DFT results

r2SCAN+U run on 6H hexagonal perovskite Ba3Cr2MoO9 finished: B/G ratio = 1.64, compressional wave velocity = 6.31 km/s, transverse sound velocity = 3.66 km/s, average elastic wave velocity vm = 4.06 km/s, Debye temperature θD = 513 K, theoretical minimum κL = 1.4 W m-1 K-1
r2SCAN meta-GGA run on Sc3OsC4 (Immm) (remark: metallic, and in good metals electrons carry most of the heat) finished: B/G ratio = 1.60, compressional wave velocity = 7.45 km/s, transverse sound velocity = 4.36 km/s, average elastic wave velocity vm = 4.83 km/s, Debye temperature θD = 637 K, theoretical minimum κL = 1.8 W m-1 K-1
r2SCAN+rVV10 run on Ba-Ni-Ga compound Ba2Ni2Ga (R-3m) (remark: metallic, and in good metals electrons carry most of the heat) finished: B/G ratio = 2.93, compressional wave velocity = 2.75 km/s, transverse sound velocity = 1.33 km/s, average elastic wave velocity vm = 1.50 km/s, Debye temperature θD = 147 K, theoretical minimum κL = 0.33 W m-1 K-1
r2SCAN meta-GGA run on RuGe (Pm-3m) (remark: metallic, and in good metals electrons carry most of the heat) finished: B/G ratio = 2.92, compressional wave velocity = 5.68 km/s, transverse sound velocity = 2.75 km/s, average elastic wave velocity vm = 3.09 km/s, Debye temperature θD = 385 K, theoretical minimum κL = 1.1 W m-1 K-1
r2SCAN meta-GGA run on La3Ga3Al2SnO14 (P321) finished: B/G ratio = 2.76, compressional wave velocity = 6.06 km/s, transverse sound velocity = 2.99 km/s, average elastic wave velocity vm = 3.36 km/s, Debye temperature θD = 424 K, theoretical minimum κL = 1.2 W m-1 K-1
r2SCAN meta-GGA run on Y-Ni-Pd compound Y4Ni3Pd (Pm) (remark: metallic, and in good metals electrons carry most of the heat) finished: B/G ratio = 4.34, compressional wave velocity = 4.04 km/s, transverse sound velocity = 1.69 km/s, average elastic wave velocity vm = 1.92 km/s, Debye temperature θD = 208 K, theoretical minimum κL = 0.55 W m-1 K-1
r2SCAN meta-GGA run on Mo-Al compound Mo5Al22 (Fdd2) (remark: metallic, and in good metals electrons carry most of the heat) finished: B/G ratio = 1.36, compressional wave velocity = 7.79 km/s, transverse sound velocity = 4.74 km/s, average elastic wave velocity vm = 5.24 km/s, Debye temperature θD = 630 K, theoretical minimum κL = 1.6 W m-1 K-1
r2SCAN meta-GGA run on YPtP (yttrium platinum phosphide) (P6_3/mmc) finished: B/G ratio = 2.59, compressional wave velocity = 4.76 km/s, transverse sound velocity = 2.40 km/s, average elastic wave velocity vm = 2.69 km/s, Debye temperature θD = 300 K, theoretical minimum κL = 0.75 W m-1 K-1
r2SCAN meta-GGA run on Ti7Ga2 (P-3m1) (remark: metallic, and in good metals electrons carry most of the heat) finished: B/G ratio = 2.23, compressional wave velocity = 5.72 km/s, transverse sound velocity = 3.03 km/s, average elastic wave velocity vm = 3.38 km/s, Debye temperature θD = 396 K, theoretical minimum κL = 1.0 W m-1 K-1
r2SCAN meta-GGA run on Zr-V-Rh compound ZrVRh6 (P4/mmm) (remark: metallic, and in good metals electrons carry most of the heat) finished: B/G ratio = 1.81, compressional wave velocity = 6.28 km/s, transverse sound velocity = 3.54 km/s, average elastic wave velocity vm = 3.94 km/s, Debye temperature θD = 483 K, theoretical minimum κL = 1.3 W m-1 K-1
r2SCAN meta-GGA run on Ca2Co12P7 (calcium cobalt phosphide) (P-6) (remark: metallic, and in good metals electrons carry most of the heat) finished: B/G ratio = 1.67, compressional wave velocity = 7.00 km/s, transverse sound velocity = 4.04 km/s, average elastic wave velocity vm = 4.49 km/s, Debye temperature θD = 587 K, theoretical minimum κL = 1.6 W m-1 K-1
r2SCAN meta-GGA run on Y8AuSe4S3 (R-3m) (remark: metallic, and in good metals electrons carry most of the heat) finished: B/G ratio = 1.93, compressional wave velocity = 4.82 km/s, transverse sound velocity = 2.67 km/s, average elastic wave velocity vm = 2.97 km/s, Debye temperature θD = 310 K, theoretical minimum κL = 0.69 W m-1 K-1
r2SCAN+rVV10 run on K3SnSe3 (P21/c) finished: B/G ratio = 1.79, compressional wave velocity = 3.23 km/s, transverse sound velocity = 1.83 km/s, average elastic wave velocity vm = 2.04 km/s, Debye temperature θD = 189 K, theoretical minimum κL = 0.37 W m-1 K-1
r2SCAN meta-GGA run on Rb2Li2CeO4 (rubidium lithium cerium oxide) (C2/m) finished: B/G ratio = 2.21, compressional wave velocity = 4.56 km/s, transverse sound velocity = 2.42 km/s, average elastic wave velocity vm = 2.70 km/s, Debye temperature θD = 324 K, theoretical minimum κL = 0.85 W m-1 K-1
r2SCAN meta-GGA run on Zr8Cu3Zn (P4/mmm) (remark: metallic, and in good metals electrons carry most of the heat) finished: B/G ratio = 2.45, compressional wave velocity = 4.96 km/s, transverse sound velocity = 2.55 km/s, average elastic wave velocity vm = 2.86 km/s, Debye temperature θD = 315 K, theoretical minimum κL = 0.77 W m-1 K-1
r2SCAN meta-GGA run on Hf3TaC4 (hafnium tantalum carbide) (R-3m) (remark: metallic, and in good metals electrons carry most of the heat) finished: B/G ratio = 1.27, compressional wave velocity = 6.49 km/s, transverse sound velocity = 4.02 km/s, average elastic wave velocity vm = 4.44 km/s, Debye temperature θD = 575 K, theoretical minimum κL = 1.5 W m-1 K-1